Ca4Co2NiC5 in No. 12; r²SCAN; E_hull 66 meV per atom; cohesive energy (E_coh) 5.19 eV atom⁻¹; N(EF) 0.33 per eV per atom; bare electronic specific heat coefficient γ 9.5 mJ/(mol K²); crystal density 3.55 g cm⁻³
Ru2Pt4CoCu in No. 21; PBEsol+DMFT; Sommerfeld coefficient γ 31.656 mJ/(mol K²)
La2Rh3GeSi4 in No. 115; r²SCAN; E_hull 87 meV per atom; cohesive energy (E_coh) 5.57 eV atom⁻¹; N(EF) 0.45 per eV per atom; bare electronic specific heat coefficient γ 10.7 mJ/(mol K²); crystal density 7.13 g cm⁻³
YIn2 in No. 141; r2SCAN, quasi-harmonic to first order, at constant pressure, with the electrons' part, if any; r2SCAN isobaric heat capacity at room temperature 76.2 J/(mol K)
Pd4InSe8 in No. 216; r²SCAN; E_hull 85 meV per atom; cohesive energy (E_coh) 3.33 eV atom⁻¹; N(EF) 0.69 per eV per atom; bare electronic specific heat coefficient γ 20.9 mJ/(mol K²); crystal density 6.32 g cm⁻³
BaNiZnAs2 in No. 119; PBEsol+DMFT; Sommerfeld coefficient γ 9.185 mJ/(mol K²)
CeFe2SiC in No. 63; r²SCAN; E_hull 0.0 meV per atom; cohesive energy (E_coh) 5.50 eV atom⁻¹; N(EF) 0.18 per eV per atom; bare electronic specific heat coefficient γ 2.15 mJ/(mol K²); crystal density 6.81 g cm⁻³
TiNi2Au in No. 59; r²SCAN; E_hull 79 meV per atom; cohesive energy (E_coh) 4.71 eV atom⁻¹; N(EF) 0.56 per eV per atom; bare electronic specific heat coefficient γ 5.24 mJ/(mol K²); crystal density 11.38 g cm⁻³; formation enthalpy with spin-orbit coupling -0.380 eV atom⁻¹
Mg3ZrAg4 in No. 123; r²SCAN; E_hull 29 meV per atom; cohesive energy (E_coh) 2.95 eV atom⁻¹; N(EF) 0.39 per eV per atom; bare electronic specific heat coefficient γ 7.44 mJ/(mol K²); crystal density 6.67 g cm⁻³
CaTi3O7 in No. 62; r²SCAN; vibrational contribution to the entropy at 50 K 10 J/(mol K); vibrational contribution to the entropy at 100 K 44 J/(mol K); vibrational contribution to the entropy at 200 K 125 J/(mol K); vibrational contribution to the entropy at 298 K 198 J/(mol K); vibrational contribution to the entropy at 600 K 358 J/(mol K); vibrational contribution to the entropy at 1000 K 490 J/(mol K)
La0.7Ta0.3Ox glass; r2SCAN+rVV10 (remark: a learned potential made the glass); vibrational entropy S_vib at room temperature 2.90 k_B per atom; ZPE 57.4 meV per atom
Al-Hf-O-N glass (cation ratio Al:Hf = 56:44, N/(N+O) = 0.45); r2SCAN+rVV10 (remark: a learned potential made the glass); vibrational entropy S_vib at room temperature 1.98 k_B per atom; ZPE 80.5 meV per atom